{"compound": "Np₆PuO₁₂", "space_group": "P1̄, No. 2", "system": "237Np Mössbauer spectrum", "method": "r²SCAN", "mean IS (vs. NpAl₂) [mm/s]": 9}